Q: What does r²SCAN+rVV10 give for KNa₃Cl₄ (space group Cmmm, No. 65)?
A: The energy above hull is 25 meV/atom, the cohesive energy is 3.35 eV/atom and the density is 2.18 g/cm³.

Task: estimate the r²SCAN+SOC result for a phosphorus substitutional on selenium (site 2 of 3) in a sheet of NiTa₂Se₆ (1 of 18 replaced) (remark: doubtful).
Answer: work function 5.46 eV

Q: What does DFT (r2SCAN) give for V₄SiTe₈ (space group F4̄3m, No. 216) (remark: doubtful)?
A: The volume is 26.6 Å³/atom.

Q: What does DFT (r2SCAN) give for K₂ZnCoH₆ (space group P3̄m1, No. 164)?
A: The bulk modulus is 31 GPa.

Task: estimate the DFT (r2SCAN) result for RbNaSeO₃ (space group P3̄m1, No. 164).
Answer: field gradient Vzz (O) 13.6 ×10²¹ V/m², field gradient's asymmetry (O) 0.01, quadrupole coupling size (O) 8.43 MHz and highest NQR line (O) 2.53 MHz

Task: estimate the DFT (r2SCAN) result for Sc₂CoIn₈ (space group P4/mmm, No. 123).
Answer: colour CIELAB (L*) 84, colour CIELAB (a*) -2, colour CIELAB (b*) 4 and colour CIELAB (C*) 4

Q: What does DFT (r2SCAN) give for CdZn₅Se₄Te₂ (space group Cm, No. 8)?
A: The lattice constant a is 15.47 Å, the lattice constant b is 12.45 Å and the lattice constant c is 9.940 Å.

Q: What does r²SCAN+rVV10 give for BaGdCuSe₃ (space group Cmcm, No. 63)?
A: The electrons per atom (filled shells, Ba 5p) is 6.0, the band centre from the valence band top (filled shells, Ba 5p) is -13.02 eV, the electrons per atom (filled shells, Gd 5d) is 2.0, the electrons per atom (filled shells, Gd 4f) is 7.1, the band centre from the valence band top (filled shells, Gd 4f) is -4.88 eV and the electrons per atom (filled shells, Cu 3d) is 9.8.

Task: estimate the DFT (r2SCAN) result for Ni4PdAlP (space group P4/mmm).
Answer: resistivity times mean free path along worst axis 33.8 ×10⁻¹⁶ Ω m²

Task: estimate the r²SCAN+rVV10 result for V2MoSe4Te2 (space group P-6m2).
Answer: magnetic moment 0.23 μB/atom

Task: estimate the DFT (r2SCAN) result for BaCu2Se3 (space group P21/m).
Answer: mean interband ε2 from 800 to 2500 nm 5.1

Q: What does DFT (r2SCAN) give for Pd₈Au (space group I4/mmm, No. 139)?
A: The interband ε2 (0.5 eV) is 68, the interband ε2 (0.75 eV) is 51, the interband ε2 (1 eV) is 41, the interband ε2 (1.25 eV) is 33, the interband ε2 (1.5 eV) is 27 and the interband ε2 (2 eV) is 18.